{"compound": "K2SnH6", "space_group": "#164", "method": "rMS-RPBEl", "conventional cell volume (Z = 1) [Å³]": 147.7}
{"compound": "MgCdHg4Se2Te4", "space_group": "#5", "method": "MACE-MPA-0+D3(BJ) (machine-learned potential)", "remark": "doubtful: it relaxed to a cell whose proportions differ from the given one's by over 8%", "conventional cell volume [Å³]": 693.3, "number of atoms in the cell": 24, "volume per atom [Å³]": 28.89}
{"compound": "BaMg4Ga2Si", "space_group": "#123", "method": "SCAN+rVV10", "conventional cell volume (8 atoms) [Å³]": 188.3}
{"compound": "Zn4SnSiO8", "space_group": "#216", "method": "PET-OMAD-S (machine-learned potential)", "conventional cell volume [Å³]": 595.7, "number of atoms in the cell": 56, "volume per atom [Å³]": 10.64}
{"compound": "GaAlPN", "space_group": "#25", "method": "TM", "remark": "doubtful: the cell isn't fully relaxed", "conventional cell volume (4 atoms) [Å³]": 60.02}
{"compound": "BiInSe3", "space_group": "#160", "method": "r2SCAN+rVV10", "conventional cell volume (hexagonal axes) [Å³]": 441.6, "number of atoms in the cell": 15}
{"compound": "MnCrTi2O6", "space_group": "#146", "method": "MACE-MPA-0 (machine-learned potential)", "conventional cell volume (hexagonal axes, 30 atoms) [Å³]": 337.7}
{"compound": "SiGe", "space_group": "#51", "method": "AM05", "conventional cell volume [Å³]": 86.05, "number of atoms in the cell": 4}
{"compound": "Ho5Ni2Bi", "space_group": "#140", "method": "r2SCAN", "conventional cell volume (Z = 4) [Å³]": 773.8}
{"compound": "K2Ag7Cd8", "space_group": "#147", "method": "PBEsol", "conventional cell volume [Å³]": 440.1, "number of formula units Z": 1, "volume per atom [Å³]": 25.89}
{"compound": "Ge4Se5S", "space_group": "#12", "method": "PBEsol", "conventional cell volume [Å³]": 434.2, "number of formula units Z": 2, "volume per atom [Å³]": 21.71}
{"compound": "Y2ZnAl3", "space_group": "P3m1", "method": "PET-OMAD-S (machine-learned potential)", "conventional cell volume (Z = 1) [Å³]": 121.4, "volume per atom [Å³]": 20.24}
{"compound": "MoF3", "space_group": "#167", "method": "PBEsol", "conventional cell volume (hexagonal axes, Z = 6) [Å³]": 353.8}
{"compound": "LiCaAs", "space_group": "P4/nmm", "method": "PBEsol", "conventional cell volume [Å³]": 164.4, "number of formula units Z": 2}
{"compound": "Cd2Zn3Hg3S6Se2", "space_group": "P1", "method": "Stillinger-Weber (force field)", "conventional cell volume [Å³]": 379.3, "number of atoms in the cell": 16}
{"compound": "Na8Sn4O11", "space_group": "P1", "method": "r2SCAN", "conventional cell volume [Å³]": 290.0, "number of formula units Z": 1}
{"compound": "Sr2IrSiSe6", "space_group": "#4", "method": "r2SCAN", "conventional cell volume (80 atoms) [Å³]": 2079}
{"compound": "AlGaMgO4", "space_group": "#160", "method": "SevenNet-0 (machine-learned potential)", "conventional cell volume (hexagonal axes, 21 atoms) [Å³]": 221.2}
{"compound": "CaAg2C2O6", "space_group": "#147", "method": "r2SCAN+rVV10", "conventional cell volume (11 atoms) [Å³]": 142.7, "volume per atom [Å³]": 12.98}
{"compound": "BaZnO2", "space_group": "#152", "method": "PET-MAD-S 1.6 (machine-learned potential)", "conventional cell volume (Z = 3) [Å³]": 201.3}
{"compound": "LaBi2O4Br", "space_group": "P4/mmm", "method": "vdW-DF3-opt1", "conventional cell volume [Å³]": 146.0, "number of formula units Z": 1}
{"compound": "gallium beta-alumina (GaAl11O17)", "method": "r2SCAN+rVV10", "conventional cell volume (Z = 2) [Å³]": 613.1}
{"compound": "HfZrO4", "space_group": "#125", "method": "PBE", "conventional cell volume [Å³]": 134.6, "number of atoms in the cell": 12}
{"compound": "cubic BaMoO3", "method": "vdW-DF3-opt2", "conventional cell volume (5 atoms) [Å³]": 65.60}